Al₂FeMnYC (Pmmm)
functional: AM05
remark: another spin order may be lower
total spin moment per formula unit: 0.66 μB

Al₄YTb (P6/mmm)
functional: GGA-PBE
remark: another spin order may be lower
total spin moment per formula unit: 6.04 μB

V₂ZrTe₆ (C2/m)
functional: DFT-LDA
total spin moment per formula unit: 2.50 μB

Pt₃Cr (Pm3̄n)
functional: GGA-PBE
total spin moment per formula unit: 0.00 μB

In₅Cu₂Li₃O₁₀ (R3m)
functional: r²SCAN
total spin moment per formula unit: 0.00 μB

MoV2Te4 (C2/m)
functional: GGA-PBEsol
remark: doubtful; another spin order may be lower
total spin moment per formula unit: 2.36 μB

Ni₂Pt₅Co₂Fe (P2/m)
functional: GGA-PBEsol
remark: another spin order may be lower
total spin moment per formula unit: 9.89 μB

PbHF₁₃As₂ (P2₁/c)
functional: r²SCAN
total spin moment per formula unit: 0.00 μB

Pt₂Co (Cmcm)
functional: r²SCAN
total spin moment per formula unit: 2.91 μB

ZnSr₂O₃ (C2/c)
functional: r²SCAN
total spin moment per formula unit: 0.00 μB

TiBaLiH₆ (F4̄3m)
functional: HSE
remark: another spin order may be lower
total spin moment per formula unit: 1.00 μB

CuPt₂Co₄ (R3̄m)
functional: optB88-vdW
remark: another spin order may be lower
total spin moment per formula unit: 7.23 μB

PbSi₂₃Se₄₈ (C2)
functional: rev-vdW-DF2
total spin moment per formula unit: 0.00 μB

CsCl-type IrYb
functional: GGA-PBE
total spin moment per formula unit: 0.51 μB

SnHgNa₂ (F4̄3m)
functional: r²SCAN
total spin moment per formula unit: 0.00 μB

TiSi₂N₄ (P6₃/mmc)
functional: r²SCAN
total spin moment per formula unit: 0.00 μB

RuFeTaGe (F4̄3m)
functional: r²SCAN
total spin moment per formula unit: 0.00 μB

ferberite (WFeO₄)
functional: HSE
remark: other calculations of this phase find no net moment
total spin moment per formula unit: 4.00 μB

VCoTl₂F₇ (Imma)
functional: PBE+U
remark: another spin order may be lower
total spin moment per formula unit: 5.00 μB

matlockite-type BaHBr
functional: r2SCAN+rVV10
total spin moment per formula unit: 0.00 μB

In₃MgNa₂ (P4/mmm)
functional: GGA-PBE
total spin moment per formula unit: 0.00 μB

Sn₁₅GaNi₁₆O₄₈ (R3)
functional: r2SCAN+U
remark: the magnetic order is undecided
total spin moment per formula unit: 31.00 μB

Ca10O(PO4)6 (P-6)
functional: r²SCAN
total spin moment per formula unit: 0.00 μB

NaBC2O6 (P-4m2)
functional: HSE
total spin moment per formula unit: 0.00 μB